Simulation summary

Calculations on Zn2SnS4 in I-42m with a thermal average over PBEsol's bands (fitted to HSE06's, with spin-orbit coupling) yield a HSE06 hole conductivity mass m*_cond of 1.115 m_0.
Calculations on wurtsalt ZnZrN₂ with a thermal average over PBEsol's bands (fitted to HSE06's, with spin-orbit coupling) yield a HSE06 hole conductivity mass m*_cond of 0.654 m_0.